{"compound": "HfTa3C2As2", "space_group": "P3m1", "system": "point defect Sn_As (next to 3 Hf and 3 Ta), on 1 of 8 sublattice sites", "method": "PET-OMat-S (machine-learned potential)", "ΔE_sub [eV]": 1.8}
{"compound": "ditantalum silicide", "space_group": "I4/mcm", "system": "point defect Sn_Si, on 1 of 8 sublattice sites", "method": "PET-MAD-S 1.6 (machine-learned potential)", "ΔE_sub [eV]": 3.1}
{"compound": "Cu2InGaO4", "space_group": "P-3m1", "system": "Si substituting for Ga, 1 in 4", "method": "DFT (r2SCAN)", "ΔE_sub [eV]": 0.3}
{"compound": "nickel aluminum oxide", "space_group": "I41/amd", "system": "point defect Sc_Al, on 1 of 8 sublattice sites", "method": "DFT (LDA)", "remark": "doubtful: it includes the strain energy of another functional's geometry", "ΔE_sub [eV]": -0.5}
{"compound": "Ti5Al11", "space_group": "P4mm", "system": "Pb substituting for Al (site 7 of 7), 1 in 22", "method": "hybrid DFT (HSE06)", "ΔE_sub [eV]": 1.7}
{"compound": "L12 Pt3Sn", "system": "point defect Cu_Sn, on 1 of 8 sublattice sites", "method": "r2SCAN+SOC", "ΔE_sub [eV]": 1.0}
{"compound": "CsMnAs", "space_group": "P4/nmm", "system": "point defect Li_Mn, on 1 of 8 sublattice sites", "method": "DFT (PBEsol)", "remark": "doubtful: the cell's symmetry or starting geometry may have kept it from a lower structure", "ΔE_sub [eV]": -0.3}
{"compound": "Sr4IrO6", "space_group": "R-3c", "system": "Te substituting for Ir, 1 in 4", "method": "r2SCAN+rVV10", "remark": "doubtful: it includes the strain energy of another functional's geometry", "ΔE_sub [eV]": -1.0}
{"compound": "simple hexagonal graphite (carbon)", "system": "point defect B_C, on 1 of 36 sublattice sites", "method": "rev-vdW-DF2", "ΔE_sub [eV]": 1.1}
{"compound": "Ti6VRh5", "space_group": "C2/m", "system": "point defect Ni_Rh (next to 4 Rh, 8 Ti and 2 V), on 1 of 15 sublattice sites", "method": "r2SCAN+rVV10", "ΔE_sub [eV]": 1.1}
{"compound": "Nb4ZnSi", "space_group": "P4/mcc", "system": "point defect In_Si, on 1 of 4 sublattice sites", "method": "DFT (PBEsol)", "ΔE_sub [eV]": 3.3}
{"compound": "BaRh2GaAs", "space_group": "I4mm", "system": "Sn substituting for Ga, 1 in 5", "method": "MS0", "remark": "doubtful: it includes the strain energy of another functional's geometry", "ΔE_sub [eV]": 0.4}